Compound; Space group; Functional; Largest principal Born effective charge of Hf [e]; Largest principal refractive index
Hf2Cl7; C2; derived from perturbation theory for the dielectric response (r2SCAN); 7.01; 2.27